Computed values

* orthorhombic W8Al (Immm, #71): SevenNet-0 (machine-learned potential) lowest zone-center optical phonon frequency (negative if imaginary) 55.71 cm^-1
* orthorhombic PbO (Pnma, #62): rVV10 lowest zone-center optical phonon frequency (negative if imaginary) 15.96 cm^-1
* Ag2SiS3 (Cc): PBEsol lowest zone-center optical phonon frequency (negative if imaginary) 26.96 cm^-1
* trigonal Rb2LiRhBr6 (P-3m1, #164), uniaxially strained by +1% along [11-20]: r2SCAN lowest zone-center optical phonon frequency (negative if imaginary) 25.98 cm^-1, average high-frequency dielectric constant 3.406, long-wavelength index of refraction (isotropic average) 1.845
* orthorhombic ZrSi4C2Ge3 (Imm2, #44): PBEsol lowest zone-center optical phonon frequency (negative if imaginary) 80.68 cm^-1
* wolframite-type ScNbO4, uniaxially strained by +2% along [001]: r2SCAN lowest zone-center optical phonon frequency (negative if imaginary) 134.8 cm^-1, average high-frequency dielectric constant 5.000, long-wavelength index of refraction (isotropic average) 2.236
* orthorhombic In3As2Sb (Cmc21, #36): PBEsol lowest zone-center optical phonon frequency (negative if imaginary) 29.10 cm^-1, Tr(κ_L)/3 at 300 K 8.307 W/m-K, κ_l,avg (300 K, no isotope scattering) 8.320 W/m-K
* hexagonal ScHfSnN (P-6m2, #187): PBEsol lowest zone-center optical phonon frequency (negative if imaginary) 61.49 cm^-1, phonon-limited basal-plane resistivity at 300 K 14.72 μΩ·cm, c-axis resistivity due to electron-phonon scattering at 300 K 70.92 μΩ·cm, electron-phonon coupling constant λ 0.327, mean free path of electrons at 300 K 8.490 nm
* tetragonal MnGa2S4 (I-4, #82), (001) plane strained biaxially by +1.5%: HSE06 lowest zone-center optical phonon frequency (negative if imaginary) 106.2 cm^-1
* triclinic ordered ZnSn0.5Si0.5As1.5P0.5 (P1, #1): SevenNet-l3i5 (machine-learned potential) lowest zone-center optical phonon frequency (negative if imaginary) 67.07 cm^-1
* monoclinic Cu2ZnIn2Se5 (Cm, #8): MACE-MPA-0 (machine-learned potential) lowest zone-center optical phonon frequency (negative if imaginary) 37.49 cm^-1
* trigonal ordered Ba0.5Sr0.5CaOTe (P3m1, #156), (0001) plane strained biaxially by +2.4%: PBEsol lowest zone-center optical phonon frequency (negative if imaginary) 47.82 cm^-1, average high-frequency dielectric constant 4.728, long-wavelength index of refraction (isotropic average) 2.174, birefringence Δn (n_e − n_o) -0.032
* rhombohedral ordered In0.4Ga0.6As0.8Sb0.2 (R3m, #160), (0001) plane strained biaxially by +2%: PBEsol lowest zone-center optical phonon frequency (negative if imaginary) 29.25 cm^-1
* tetragonal AgZn2GaTe4 (I-42m, #121): LDA lowest zone-center optical phonon frequency (negative if imaginary) 41.32 cm^-1
* Gd2Si2O7 (C2/m), -0.75% biaxial strain in the (100) plane: rigid-ion Morse (force field) lowest zone-center optical phonon frequency (negative if imaginary) 92.68 cm^-1
* tetragonal LaAgMo2O8 (I-4, #82), under 15 GPa: PBEsol lowest zone-center optical phonon frequency (negative if imaginary) 65.09 cm^-1, average high-frequency dielectric constant 6.198, long-wavelength index of refraction (isotropic average) 2.490, birefringence Δn (n_e − n_o) -0.081
* monoclinic KSeO2Br (P21/m, #11): r2SCAN lowest zone-center optical phonon frequency (negative if imaginary) 13.05 cm^-1, average high-frequency dielectric constant 4.197, long-wavelength index of refraction (isotropic average) 2.049
* orthorhombic Sr2PdPtSn6 (Amm2, #38): r2SCAN lowest zone-center optical phonon frequency (negative if imaginary) 45.65 cm^-1
* monoclinic CaTl2I4 (C2/m, #12), under 1 GPa: PBEsol lowest zone-center optical phonon frequency (negative if imaginary) 22.73 cm^-1, average high-frequency dielectric constant 5.599, long-wavelength index of refraction (isotropic average) 2.366
* tetragonal Sc2Zr2CoNiZn2 (I4mm, #107): r2SCAN lowest zone-center optical phonon frequency (negative if imaginary) 70.68 cm^-1
* trigonal ordered GaTe0.125Se0.875 (P3m1, #156), +1.5% strain along [11-20], no Poisson relaxation: rVV10 lowest zone-center optical phonon frequency (negative if imaginary) 11.10 cm^-1
* rhombohedral SbRhF6 (R-3, #148): r2SCAN lowest zone-center optical phonon frequency (negative if imaginary) 117.6 cm^-1
* cubic AgMgRhH6 (F-43m, #216): MACE-MPA-0 (machine-learned potential) lowest zone-center optical phonon frequency (negative if imaginary) -421.1 cm^-1
* chalcopyrite BeSnP2: PBEsol lowest zone-center optical phonon frequency (negative if imaginary) 97.67 cm^-1, Tr(κ_L)/3 at 300 K 30.31 W/m-K, κ_L (⊥ c, 300 K) 31.38 W/m-K, lattice thermal conductivity κ_L along c at 300 K 28.18 W/m-K, κ_l,avg (300 K, no isotope scattering) 34.96 W/m-K